Simulation summary

| formula | functional | remark | result |
|---|---|---|---|
| 4H-SiC, doped with 10^19.7 cm⁻³ Al, grown at 1525 °C with anion share 0.8 | VASP (PBEsol) | - | base-10 logarithm of the hole concentration per cm³ 18.98; compensating charge density (log10 of the value in cm⁻³) 14.8; μ − μ_sat -0.212 eV |
| sodium-doped SnSe with a dopant concentration of 10^19.3 cm⁻³, grown at 490 °C and anion share 1 | VASP (PBEsol) | - | base-10 logarithm of the hole concentration per cm³ 20.10; acceptor ionisation energy 0.00147 eV; compensating charge density (log10 of the value in cm⁻³) 13.38; μ − μ_sat -0.359 eV |
| boron-doped Si–5% Ge alloy grown at 900 °C with a dopant concentration of 10^18.5 cm⁻³ | VASP (PBEsol with hybrid band edges) | - | base-10 logarithm of the hole concentration per cm³ 18.50; solid solubility as log10(atoms/cm³) 19.35; μ − μ_sat -0.319 eV |
| zinc-doped GaSe with a dopant concentration of 10^16.65 cm⁻³, grown at 900 °C and anion share 0.8 | VASP (PBEsol with hybrid band edges) | an upper limit | base-10 logarithm of the hole concentration per cm³ 0.0000 |
| WS2, doped with 10^20.7 cm⁻³ Ta, grown at 1100 °C with anion share 1 and 10^−4 bar of hydrogen, annealed at 600 °C | VASP (PBEsol with hybrid band edges) | hydrogen from H2 or its compound with the anion, whichever gives it the lower chemical potential | base-10 logarithm of the hole concentration per cm³ 20.70; acceptor ionisation energy 0.203 eV; μ − μ_sat 0.355 eV |
| niobium-doped MoS2 with a dopant concentration of 10^19.8 cm⁻³, grown at 1100 °C and anion share 0.76 | VASP (PBEsol with hybrid band edges) | - | base-10 logarithm of the hole concentration per cm³ 18.65; acceptor ionisation energy 0.177 eV; μ − μ_sat -0.559 eV |
| calcium-doped Cu2O with a dopant concentration of 10^16 cm⁻³, annealed at 875 °C after growth at 875 °C, an anion share of 0.95 and a hydrogen partial pressure of 10^0 bar | VASP (PBEsol) | hydrogen from H2 or its compound with the anion, whichever gives it the lower chemical potential | base-10 logarithm of the hole concentration per cm³ 20.61 |
| 4H-SiC with gallium doping of 10^18.85 cm⁻³ for a growth temperature of 2000 °C and an anion share of 1 | VASP (PBEsol) | - | base-10 logarithm of the hole concentration per cm³ 18.12; compensating charge density (log10 of the value in cm⁻³) 14.47; μ − μ_sat -0.465 eV |